SrTi(BO$_3$)$_2$ (R-3), at 300 kelvin
functional: r2SCAN meta-GGA
median mean free path of heat carriers: 19 nm
median heat-carrier speed: 3.2 km/s
median phonon lifetime (heat-carrying modes): 6.2 ps

PtAg$_2$Au (C2/m)
functional: r2SCAN meta-GGA
formation enthalpy: -0.05 eV/atom